compound; space group; functional; result
dinickel boride (Ni2B); I4/mcm; PET-OMAD-S (machine-learned potential); "unit cell volume 101.9 Å³; number of atoms in the cell 12"
Au4VO4; I-42m; LDA; "conventional cell volume 261.5 Å³; number of formula units Z 2; volume per atom 14.53 Å³"
LiAlZr2O6; Pmm2; PBE; "unit-cell volume 131.3 Å³; number of atoms in the cell 10; volume per atom 13.13 Å³"
ordered PdAl0.5Ga0.5; P4/mmm; MACE-MPA-0 (machine-learned potential); unit-cell volume (4 atoms) 58.37 Å³
ordered In0.5Ga0.5Sb; P3m1; LDA; "unit cell volume (4 atoms) 124.2 Å³; volume per atom 31.04 Å³"
SnSSe; C2/m; rev-vdW-DF2; "volume of the unit cell 301.5 Å³; number of formula units Z 4"
CaEuB12O8N8; C2; HSE06; "unit cell volume (Z = 2) 626.4 Å³; volume per atom 10.44 Å³"
SnGe4Se5; Immm; r²SCAN; "volume of the unit cell 464.2 Å³; number of atoms in the cell 20"